First-principles data

Task: estimate the r2SCAN shifted to the HSE06 gap result for TeSO4 (space group Cc, no. 9).
Answer: onset of direct absorption at 1 per μm 4.55 eV, calculated onset above band gap 0.36 eV, onset of direct absorption at 10 per μm 4.66 eV, direct absorption at 589 nm 0.00 per μm and efficiency of an ideal solar cell 0.5 μm thick by direct absorption 0.0 %

Q: What does r2SCAN shifted to the HSE06 gap give for ordered Cs0.5Rb0.5TcO4 (space group R-3m, no. 166)?
A: The onset of direct absorption at 1 per μm is 5.20 eV, the calculated onset above band gap is 0.13 eV, the onset of direct absorption at 10 per μm is 5.20 eV, the direct absorption at 589 nm is 0.00 per μm and the efficiency of an ideal solar cell 0.5 μm thick by direct absorption is 0.0 %.